{"compound": "In2Sc3BN6", "space_group": "Pm", "method": "DFT-r2SCAN", "⟨d_NN⟩ (B site, 6-fold coordination) [Å]": 2.193}